First-principles data

rhombohedral Na2SrGeI6 [R3] | DFT (r2SCAN) | total (electronic + ionic) dielectric constant: 13
As2Se3 [P-1] | r²SCAN and r²SCAN+rVV10 | total (electronic + ionic) dielectric constant: 9 [expt.: As2Se3 (amorphous): static permittivity = 10.2]
ScCr(BO3)2 [R-3] | r²SCAN+U and HSE06 | total (electronic + ionic) dielectric constant: 10
monoclinic Rb2NaLi3H6 [C2] | r²SCAN+D3(BJ) | total (electronic + ionic) dielectric constant: 9
rock-salt magnesium selenide | DFT (r2SCAN) | total (electronic + ionic) dielectric constant: 17
NiMnV4O12 [C2] | r²SCAN+U and HSE06 | total (electronic + ionic) dielectric constant: 9
trigonal Ba2SeH2 [P-3m1], at 2 GPa | DFT (r2SCAN) | total (electronic + ionic) dielectric constant: 9
In7Te10 [R32] | r²SCAN and r²SCAN+rVV10 | total (electronic + ionic) dielectric constant: 12